Calculated properties

Task: estimate the DFT-PBEsol result for In$_{5}$AlAs$_{6}$ in P$\bar{4}$m2.
Answer: lowest zone-center optical phonon frequency (negative if imaginary) 38.87 cm-1, directionally averaged lattice thermal conductivity κ$_{L}$ at 300 K 13.82 W/(m K), lattice thermal conductivity perpendicular to the c axis at 300 K 15.40 W/(m K) and isotopically pure lattice thermal conductivity κ$_{pure}$ at 300 K, averaged over x, y and z 13.84 W/(m K)

Q: What does DFT (r2SCAN) give for BaLaNO in R3m (+1.5% (10$\bar{1}$0) biaxial strain)?
A: The lowest zone-center optical phonon frequency (negative if imaginary) is 51.94 cm-1.

Task: estimate the DFT (r2SCAN) result for Sn2SeTe in R-3m (on the lattice of Pb2SeTe).
Answer: lowest zone-center optical phonon frequency (negative if imaginary) -80.61 cm-1

Task: estimate the DFT (r2SCAN) result for BaCaAu$_{2}$Bi$_{2}$ in P$\bar{3}$m1.
Answer: lowest zone-center optical phonon frequency (negative if imaginary) 27.11 cm-1

Task: estimate the DFT-PBEsol result for GaO in Immm (external pressure of 8 GPa).
Answer: lowest zone-center optical phonon frequency (negative if imaginary) 166.4 cm-1, directionally averaged lattice thermal conductivity κ$_{L}$ at 300 K 21.58 W/(m K) and isotopically pure lattice thermal conductivity κ$_{pure}$ at 300 K, averaged over x, y and z 21.79 W/(m K)

Task: estimate the DFT (r2SCAN) result for CsHF in C2/m (-0.75% [100] uniaxial strain).
Answer: lowest zone-center optical phonon frequency (negative if imaginary) 33.85 cm-1, average high-frequency dielectric constant 2.067 and mean long-wavelength refractive index 1.438

Q: What does DFT-PBEsol give for Ca$_{3}$Ag$_{3}$BiP$_{2}$ in P$\bar{6}$?
A: The lowest zone-center optical phonon frequency (negative if imaginary) is 62.58 cm-1.

Task: estimate the PET-OMat-S (machine-learned potential) result for Mg$_{3}$PbSe$_{2}$Te$_{2}$ in Fmm2.
Answer: lowest zone-center optical phonon frequency (negative if imaginary) 28.91 cm-1

Q: What does DFT (LDA) give for ordered Ba$_{0.25}$Ca$_{0.75}$S in P4/mmm?
A: The lowest zone-center optical phonon frequency (negative if imaginary) is 60.30 cm-1.

Task: estimate the DFT-PBEsol result for Sr$_{3}$Al$_{2}$O$_{6}$ in I4/mmm (+0.8% (001) biaxial strain).
Answer: lowest zone-center optical phonon frequency (negative if imaginary) 98.07 cm-1, directionally averaged lattice thermal conductivity κ$_{L}$ at 300 K 7.424 W/(m K), lattice thermal conductivity perpendicular to the c axis at 300 K 8.302 W/(m K), c-axis component of the lattice thermal conductivity tensor at 300 K 5.668 W/(m K) and isotopically pure lattice thermal conductivity κ$_{pure}$ at 300 K, averaged over x, y and z 7.444 W/(m K)

Q: What does DFT (r2SCAN) give for IrPtSn4 in P4/mmm (-1.6% biaxial strain in the (001) plane)?
A: The lowest zone-center optical phonon frequency (negative if imaginary) is 88.54 cm-1.

Task: estimate the DFT-PBEsol result for Ti$_{3}$InSi$_{2}$ in P4/mmm.
Answer: lowest zone-center optical phonon frequency (negative if imaginary) 83.56 cm-1